DFT results

According to r2SCAN, Zr2MgSe4 (P2/m, no. 10) has a zirconium 4d density of states at the Fermi energy per eV per zirconium atom of 1.10 and a selenium 4p density of states at the Fermi energy per eV per selenium atom of 0.11.
At the r2SCAN level, Zn5Rh6Si (Immm, no. 71) shows a rhodium 4d density of states at the Fermi energy per eV per rhodium atom of 0.50, a zinc 3d density of states at the Fermi energy per eV per zinc atom of 0.017 and a silicon 3p density of states at the Fermi energy per eV per silicon atom of 0.17.
According to r2SCAN, LaCu2AlSn (P4/nmm) has a lanthanum 5d density of states at the Fermi energy per eV per lanthanum atom of 0.75, a lanthanum 4f density of states at the Fermi energy per eV per lanthanum atom of 0.078, a copper 3d density of states at the Fermi energy per eV per copper atom of 0.10, an aluminum 3p density of states at the Fermi energy per eV per aluminum atom of 0.37, a tin 5s density of states at the Fermi energy per eV per tin atom of 0.025 and a tin 5p density of states at the Fermi energy per eV per tin atom of 0.35.
At the r2SCAN level, SrMn2Pt3 (P6/mmm) shows a strontium 4d density of states at the Fermi energy per eV per strontium atom of 0.56, a manganese 3d density of states at the Fermi energy per eV per manganese atom of 0.38 and a platinum 5d density of states at the Fermi energy per eV per platinum atom of 0.24.
At the r2SCAN level, NbMnB (Pmma) shows a niobium 4d density of states at the Fermi energy per eV per niobium atom of 0.51, a manganese 3d density of states at the Fermi energy per eV per manganese atom of 0.91 and a boron 2p density of states at the Fermi energy per eV per boron atom of 0.11.
According to r2SCAN, Ga6Zn6Mg (Immm, no. 71) has a zinc 3d density of states at the Fermi energy per eV per zinc atom of 0.012, a gallium 4s density of states at the Fermi energy per eV per gallium atom of 0.11 and a gallium 4p density of states at the Fermi energy per eV per gallium atom of 0.32.
At the r2SCAN level, ZnSc (Pnma, no. 62) shows a scandium 3d density of states at the Fermi energy per eV per scandium atom of 1.29 and a zinc 3d density of states at the Fermi energy per eV per zinc atom of 0.024.
At the r2SCAN level, CaScPt (P4/nmm) shows a calcium 3d density of states at the Fermi energy per eV per calcium atom of 0.63, a scandium 3d density of states at the Fermi energy per eV per scandium atom of 1.32 and a platinum 5d density of states at the Fermi energy per eV per platinum atom of 0.14.
At the r2SCAN level, Zn5Ag4Pt (P4/mmm, no. 123) shows a platinum 5d density of states at the Fermi energy per eV per platinum atom of 0.19, a silver 4d density of states at the Fermi energy per eV per silver atom of 0.038 and a zinc 3d density of states at the Fermi energy per eV per zinc atom of 0.005.
At the r2SCAN level, BiZr (Cmcm, no. 63) shows a zirconium 4d density of states at the Fermi energy per eV per zirconium atom of 1.02, a bismuth 6s density of states at the Fermi energy per eV per bismuth atom of 0.010 and a bismuth 6p density of states at the Fermi energy per eV per bismuth atom of 0.17.
At the r2SCAN level, AuPd4Y2Ge3 (P-4m2, no. 115) shows an yttrium 4d density of states at the Fermi energy per eV per yttrium atom of 0.92, a palladium 4d density of states at the Fermi energy per eV per palladium atom of 0.36, a gold 5d density of states at the Fermi energy per eV per gold atom of 0.13, a germanium 4s density of states at the Fermi energy per eV per germanium atom of 0.038 and a germanium 4p density of states at the Fermi energy per eV per germanium atom of 0.66.
According to r2SCAN, ordered Mg0.2Zn0.8Pt3 (P4/mmm, no. 123) has a platinum 5d density of states at the Fermi energy per eV per platinum atom of 0.91 and a zinc 3d density of states at the Fermi energy per eV per zinc atom of 0.023.